1. monoclinic Tl2Ti4O9 [C2/m]: HSE06 high-frequency relative permittivity 4.83, index of refraction (n) 2.20, double refraction 0.108, sub-bandgap reflectance 0.140, optical polarizability 28.1 Å³ per formula unit
2. orthorhombic Sr4MnRuO8 [Cmmm]: HSE06 high-frequency relative permittivity 4.68, index of refraction (n) 2.16, double refraction 0.052, sub-bandgap reflectance 0.135, optical polarizability 25.3 Å³ per formula unit